Computed values

Q: What does r2SCAN+SOC give for rocksalt ScN?
A: The cell volume V is 91.01 Å³ and the number of atoms in the cell is 8.